Computed values

Calculations on FrNb(AsO₄)₂ (C2/m) with r2SCAN meta-GGA yield a Nb 4d orbital occupancy per atom of 2.5, an occupied Nb 4d band center relative to the valence band maximum of -4.09 eV, an As 4s orbital occupancy per atom of 0.5, an occupied As 4s band center relative to the valence band maximum of -8.40 eV, an As 4p orbital occupancy per atom of 1.2 and an occupied As 4p band center relative to the valence band maximum of -4.46 eV.
Calculations on Cs2Ga3(As3O10)(AsO4)2 (C2/c) with r2SCAN meta-GGA yield an As 4s orbital occupancy per atom of 0.5, an occupied As 4s band center relative to the valence band maximum of -8.65 eV, an As 4p orbital occupancy per atom of 1.2, an occupied As 4p band center relative to the valence band maximum of -4.71 eV, an O 2p orbital occupancy per atom of 5.0 and an occupied O 2p band center relative to the valence band maximum of -2.31 eV.
With r2SCAN+rVV10, we obtain for Cs₂RbAcBr₆ (P2₁/c) a Cs 5p orbital occupancy per atom of 6.0, an occupied Cs 5p band center relative to the valence band maximum of -6.17 eV, a Rb 4p orbital occupancy per atom of 6.0, an occupied Rb 4p band center relative to the valence band maximum of -8.63 eV, an Ac 6d orbital occupancy per atom of 1.7 and an Ac 5f orbital occupancy per atom of 0.4.
Calculations on MgRh₅ (Cmmm) with r2SCAN meta-GGA yield a Rh 4d orbital occupancy per atom of 8.3 and a DOS-weighted average of E − E_F over occupied Rh 4d states of -2.77 eV.
Calculations on KPd₂F₅ (Pnma) with r2SCAN meta-GGA yield a K 3p orbital occupancy per atom of 6.0, an occupied K 3p band center relative to the valence band maximum of -12.44 eV, a Pd 4d orbital occupancy per atom of 8.4, an occupied Pd 4d band center relative to the valence band maximum of -2.34 eV, a F 2p orbital occupancy per atom of 5.6 and an occupied F 2p band center relative to the valence band maximum of -4.87 eV.
Calculations on Yb2YSbO6 (P21/c) with r2SCAN meta-GGA yield an Yb 5d orbital occupancy per atom of 0.9, a DOS-weighted average of E − E_F over occupied Yb 5d states of -6.44 eV, an Yb 4f orbital occupancy per atom of 13.8, a DOS-weighted average of E − E_F over occupied Yb 4f states of -0.19 eV, an Y 4d orbital occupancy per atom of 1.3 and a DOS-weighted average of E − E_F over occupied Y 4d states of -6.57 eV.
With r2SCAN meta-GGA, we obtain for Ca₂NiCu₃Ga₄ (P4̄m2) a Ni 3d orbital occupancy per atom of 8.9, a DOS-weighted average of E − E_F over occupied Ni 3d states of -1.75 eV, a Cu 3d orbital occupancy per atom of 9.7, a DOS-weighted average of E − E_F over occupied Cu 3d states of -3.39 eV, a Ga 4s orbital occupancy per atom of 1.4 and a DOS-weighted average of E − E_F over occupied Ga 4s states of -6.41 eV.
With r2SCAN meta-GGA, we obtain for CaNi₆Ga₆ (Immm) a Ni 3d orbital occupancy per atom of 8.9, a DOS-weighted average of E − E_F over occupied Ni 3d states of -2.07 eV, a Ga 4s orbital occupancy per atom of 1.2, a DOS-weighted average of E − E_F over occupied Ga 4s states of -6.66 eV, a Ga 4p orbital occupancy per atom of 2.4 and a DOS-weighted average of E − E_F over occupied Ga 4p states of -3.83 eV.
With r2SCAN meta-GGA, we obtain for Sc₃PdGa₃ (C2/m) a Ga 4p orbital occupancy per atom of 2.6 and a DOS-weighted average of E − E_F over occupied Ga 4p states of -2.29 eV.
With r2SCAN meta-GGA, we obtain for Sc₆AsSe₂S₃ (C2/m) a Sc 3d orbital occupancy per atom of 1.9, a DOS-weighted average of E − E_F over occupied Sc 3d states of -3.40 eV, an As 4s orbital occupancy per atom of 1.6, a DOS-weighted average of E − E_F over occupied As 4s states of -11.75 eV, an As 4p orbital occupancy per atom of 4.1 and a DOS-weighted average of E − E_F over occupied As 4p states of -3.45 eV.
With r2SCAN+rVV10, we obtain for BiInAl2Se6 (C2/c) a Bi 6s orbital occupancy per atom of 2.0, an occupied Bi 6s band center relative to the valence band maximum of -10.15 eV, a Bi 6p orbital occupancy per atom of 2.3, an In 5s orbital occupancy per atom of 1.0, an occupied In 5s band center relative to the valence band maximum of -6.14 eV and an In 5p orbital occupancy per atom of 1.6.
With r2SCAN+U+rVV10, we obtain for FeC₆O₄Cl₂·3H₂O (C2/c) an O 2p orbital occupancy per atom of 4.8, an occupied O 2p band center relative to the valence band maximum of -5.35 eV, a Cl 3p orbital occupancy per atom of 5.0 and an occupied Cl 3p band center relative to the valence band maximum of -4.18 eV.